{"compound": "TiAg3LiSe3S", "space_group": "#160", "method": "SevenNet-0+D3(BJ) (machine-learned potential)", "remark": "doubtful: the cell and its end members may not have kept one structure", "energy of mixing from LiAg3TiSe4 and LiAg3TiS4 in the P-43m structure [meV/atom]": -8.709}